First-principles data

With r2SCAN meta-GGA, we obtain for LaInO3 in P21/m a rms displacement at 298 K (La, a) of 0.082 Å, a rms displacement at 298 K (La, b) of 0.071 Å, a rms displacement at 298 K (La, c) of 0.077 Å, a rms displacement at 298 K (In, a) of 0.075 Å, a rms displacement at 298 K (In, b) of 0.066 Å and a rms displacement at 298 K (In, c) of 0.089 Å.
With r²SCAN+rVV10, we obtain for the potassium yttrium scandium sulfide K₃Y₂ScS₆ in C2/m a rms displacement at 298 K (Sc, a) of 0.085 Å, a rms displacement at 298 K (Sc, b) of 0.085 Å, a rms displacement at 298 K (Sc, c) of 0.094 Å, a rms displacement at 298 K (S, a) of 0.090 Å, a rms displacement at 298 K (S, b) of 0.089 Å and a rms displacement at 298 K (S, c) of 0.091 Å.
With r2SCAN meta-GGA, we obtain for Sr₂Cu(OH)₆ in P2₁/c a rms displacement at 298 K (Sr, a) of 0.096 Å, a rms displacement at 298 K (Sr, b) of 0.086 Å, a rms displacement at 298 K (Sr, c) of 0.094 Å, a rms displacement at 298 K (Cu, a) of 0.098 Å, a rms displacement at 298 K (Cu, b) of 0.088 Å and a rms displacement at 298 K (Cu, c) of 0.086 Å.
Calculations on CaMnGe2O6 in C2/c with r²SCAN+U yield a rms displacement at 298 K (Ge, a) of 0.066 Å, a rms displacement at 298 K (Ge, b) of 0.075 Å, a rms displacement at 298 K (Ge, c) of 0.069 Å, a rms displacement at 298 K (O, a) of 0.087 Å, a rms displacement at 298 K (O, b) of 0.095 Å and a rms displacement at 298 K (O, c) of 0.088 Å.
With r2SCAN meta-GGA, we obtain for AgSn₄(PO₄)₆ in P1̄ a rms displacement at 298 K (Ag, a) of 0.122 Å, a rms displacement at 298 K (Ag, b) of 0.137 Å, a rms displacement at 298 K (Ag, c) of 0.085 Å, a rms displacement at 298 K (Sn, a) of 0.072 Å, a rms displacement at 298 K (Sn, b) of 0.070 Å and a rms displacement at 298 K (Sn, c) of 0.071 Å.
Calculations on CrO₂F₂ in P2₁/c with r²SCAN+rVV10 yield a rms displacement at 298 K (Cr, a) of 0.121 Å, a rms displacement at 298 K (Cr, b) of 0.122 Å, a rms displacement at 298 K (Cr, c) of 0.104 Å, a rms displacement at 298 K (O, a) of 0.153 Å, a rms displacement at 298 K (O, b) of 0.151 Å and a rms displacement at 298 K (O, c) of 0.154 Å.
Calculations on Ca₃B₂N₄ in Pnnm with r2SCAN meta-GGA yield a rms displacement at 298 K (Ca, a) of 0.092 Å, a rms displacement at 298 K (Ca, b) of 0.095 Å, a rms displacement at 298 K (Ca, c) of 0.091 Å, a rms displacement at 298 K (B, a) of 0.084 Å, a rms displacement at 298 K (B, b) of 0.086 Å and a rms displacement at 298 K (B, c) of 0.085 Å.
With r²SCAN+U, we obtain for ZnNiP₂O₇ in P1̄ a rms displacement at 298 K (Zn, a) of 0.084 Å, a rms displacement at 298 K (Zn, b) of 0.084 Å, a rms displacement at 298 K (Zn, c) of 0.094 Å, a rms displacement at 298 K (Ni, a) of 0.064 Å, a rms displacement at 298 K (Ni, b) of 0.069 Å and a rms displacement at 298 K (Ni, c) of 0.085 Å.
Calculations on the tantalum iridium antimonide Ta₄Ir₅Sb₅ in I4̄ with r2SCAN meta-GGA yield a rms displacement at 298 K (Ta, c) of 0.056 Å, a rms displacement at 298 K (Ta, perpendicular to c) of 0.057 Å, a rms displacement at 298 K (Ir, c) of 0.059 Å, a rms displacement at 298 K (Ir, perpendicular to c) of 0.059 Å, a rms displacement at 298 K (Sb, c) of 0.065 Å and a rms displacement at 298 K (Sb, perpendicular to c) of 0.064 Å.
With r2SCAN meta-GGA, we obtain for Pd₂P₂O₇ in C2/c a rms displacement at 298 K (Pd, a) of 0.067 Å, a rms displacement at 298 K (Pd, b) of 0.081 Å, a rms displacement at 298 K (Pd, c) of 0.077 Å, a rms displacement at 298 K (P, a) of 0.069 Å, a rms displacement at 298 K (P, b) of 0.080 Å and a rms displacement at 298 K (P, c) of 0.074 Å.
Calculations on Ag2InAlO4 in P-3m1 with r2SCAN meta-GGA yield a rms displacement at 298 K (Ag, c) of 0.069 Å, a rms displacement at 298 K (Ag, perpendicular to c) of 0.109 Å, a rms displacement at 298 K (In, c) of 0.086 Å, a rms displacement at 298 K (In, perpendicular to c) of 0.065 Å, a rms displacement at 298 K (Al, c) of 0.074 Å and a rms displacement at 298 K (Al, perpendicular to c) of 0.074 Å.
Calculations on the bismuth iron indium oxide BiFeIn₂O₆ in R3 with r²SCAN+U yield a rms displacement at 298 K (O, c) of 0.093 Å and a rms displacement at 298 K (O, perpendicular to c) of 0.082 Å.
Calculations on ε-Mg₂(PO₄)(OH) with r2SCAN meta-GGA yield a rms displacement at 298 K (P, a) of 0.064 Å, a rms displacement at 298 K (P, b) of 0.067 Å, a rms displacement at 298 K (P, c) of 0.063 Å, a rms displacement at 298 K (O, a) of 0.086 Å, a rms displacement at 298 K (O, b) of 0.094 Å and a rms displacement at 298 K (O, c) of 0.092 Å.
Calculations on Li10Zn4O9 in P42/nmc with r2SCAN meta-GGA yield a rms displacement at 298 K (Li, c) of 0.095 Å, a rms displacement at 298 K (Li, perpendicular to c) of 0.101 Å, a rms displacement at 298 K (Zn, c) of 0.085 Å, a rms displacement at 298 K (Zn, perpendicular to c) of 0.076 Å, a rms displacement at 298 K (O, c) of 0.077 Å and a rms displacement at 298 K (O, perpendicular to c) of 0.078 Å.
With r²SCAN+rVV10, we obtain for Rb₈I₄Br₃Cl in R3̄m a rms displacement at 298 K (Rb, c) of 0.182 Å, a rms displacement at 298 K (Rb, perpendicular to c) of 0.181 Å, a rms displacement at 298 K (I, c) of 0.181 Å, a rms displacement at 298 K (I, perpendicular to c) of 0.183 Å, a rms displacement at 298 K (Br, c) of 0.183 Å and a rms displacement at 298 K (Br, perpendicular to c) of 0.179 Å.
Calculations on BaIrSbO₆ in P312 with r2SCAN meta-GGA yield a rms displacement at 298 K (Ba, c) of 0.080 Å, a rms displacement at 298 K (Ba, perpendicular to c) of 0.104 Å, a rms displacement at 298 K (Ir, c) of 0.078 Å, a rms displacement at 298 K (Ir, perpendicular to c) of 0.065 Å, a rms displacement at 298 K (Sb, c) of 0.085 Å and a rms displacement at 298 K (Sb, perpendicular to c) of 0.067 Å.
Calculations on β-Cu₂HgI₄ in I4̄2m with r²SCAN+rVV10 yield a rms displacement at 298 K (Cu, c) of 0.178 Å, a rms displacement at 298 K (Cu, perpendicular to c) of 0.170 Å, a rms displacement at 298 K (Hg, c) of 0.166 Å, a rms displacement at 298 K (Hg, perpendicular to c) of 0.182 Å, a rms displacement at 298 K (I, c) of 0.151 Å and a rms displacement at 298 K (I, perpendicular to c) of 0.142 Å.
Calculations on FeSeS in P2₁/c with r2SCAN meta-GGA yield a rms displacement at 298 K (Fe, a) of 0.054 Å, a rms displacement at 298 K (Fe, b) of 0.052 Å, a rms displacement at 298 K (Fe, c) of 0.054 Å, a rms displacement at 298 K (Se, a) of 0.057 Å, a rms displacement at 298 K (Se, b) of 0.055 Å and a rms displacement at 298 K (Se, c) of 0.057 Å.
With r2SCAN meta-GGA, we obtain for BaBiSbO₆ in P3̄1c a rms displacement at 298 K (O, c) of 0.106 Å and a rms displacement at 298 K (O, perpendicular to c) of 0.100 Å.
With r²SCAN+rVV10, we obtain for the bismuth zinc fluoride Bi₂ZnF₁₂ in P1̄ a rms displacement at 298 K (Bi, a) of 0.102 Å, a rms displacement at 298 K (Bi, b) of 0.099 Å, a rms displacement at 298 K (Bi, c) of 0.108 Å, a rms displacement at 298 K (Zn, a) of 0.110 Å, a rms displacement at 298 K (Zn, b) of 0.104 Å and a rms displacement at 298 K (Zn, c) of 0.119 Å.
With r²SCAN+U, we obtain for SrLaNiRuO6 in Pc a rms displacement at 298 K (O, a) of 0.083 Å, a rms displacement at 298 K (O, b) of 0.087 Å and a rms displacement at 298 K (O, c) of 0.084 Å.
With r²SCAN+U, we obtain for HoCrO3 in Pnma a rms displacement at 298 K (O, a) of 0.068 Å, a rms displacement at 298 K (O, b) of 0.072 Å and a rms displacement at 298 K (O, c) of 0.070 Å.
With r2SCAN meta-GGA, we obtain for the lanthanum cadmium aluminum sulfide La₃CdAlS₇ in P6₃ a rms displacement at 298 K (S, c) of 0.100 Å and a rms displacement at 298 K (S, perpendicular to c) of 0.095 Å.
Calculations on ABW-type LiZnAsO₄·H₂O with r2SCAN meta-GGA yield a rms displacement at 298 K (H, a) of 0.233 Å, a rms displacement at 298 K (H, b) of 0.247 Å, a rms displacement at 298 K (H, c) of 0.356 Å, a rms displacement at 298 K (As, a) of 0.094 Å, a rms displacement at 298 K (As, b) of 0.094 Å and a rms displacement at 298 K (As, c) of 0.090 Å.